crystal	symmetry	case	theory	average outward displacement of the defect's nearest neighbors [Å]	greatest distance moved by any host atom [Å]
Sc3BC3	P4/mmm	neutral B vacancy, 28-atom cell	DFT-r2SCAN	-0.839	1.540
C3 Hf5 Sn2	C2/m, no. 12	neutral Sn vacancy (VSn), simulation box of 30 atoms	DFT-r2SCAN	0.000	0.051
ordered Hf0.5Ti0.5NiCuGa	P-4m2, no. 115	neutral Ti vacancy (VTi), simulation box of 32 atoms	DFT-r2SCAN	-0.407	0.929
Ag2 Bi1 F8 Sr1	P-1, no. 2	neutral F vacancy (VF) (next to 1 Ag), simulation box of 36 atoms	DFT-r2SCAN	0.097	0.544